thorium hexaboride (space group Pm-3m) by DFT (r2SCAN) -> plasma energy ħω_p (r2SCAN) 6.59 eV, ρ(300 K) for 8 nm × 8 nm wire from r2SCAN 20.4 uOhm cm, r2SCAN electron-phonon resistivity at 77 K in the Ziman approximation 0.91 uOhm cm, temperature coefficient of resistivity (TCR) due to electron-phonon scattering at 300 K, calculated with r2SCAN 0.48 % per K, τ_Drude(300 K) 16.9 fs, resistivity anisotropy ρ_max/ρ_min (r2SCAN) 1
ScMgIn (space group Cmmm) by DFT (r2SCAN) -> average volume per atom 22.3 Å^3/atom
Nb3TcH8 (space group Pm-3m) by PBEsol with the coupling to phonons -> γ 11.85 mJ/(mol K²)
TaTi6Zr2 (space group P3m1) by DFT (r2SCAN) -> maximum magnetic moment on an individual atom 0.77 μB, magnetic polarization J 0.05 T, Fermi-level spin polarization magnitude 8 %